Computed values

monoclinic SnTiZr<sub>2</sub>O<sub>8</sub> in #3 | DFT-HSE06 | ε<sub>inf</sub> 4.58 | refractive index 2.14 | linear birefringence 0.097 | reflectance R (hν < E<sub>g</sub>) 0.132 | high-frequency polarizability α<sub>∞</sub> 18.4 Å³ per formula unit
orthorhombic ZnSbF<sub>7</sub> in #74 | r2SCAN + spin-orbit coupling | magnitude of the valence-band spin splitting 0.00 meV | k-linear spin-splitting coefficient of the valence band 0.00 eV Å | spin-orbit-induced spin splitting in the conduction band 0.00 meV | conduction band spin splitting parameter α<sub>c</sub> 0.00 eV Å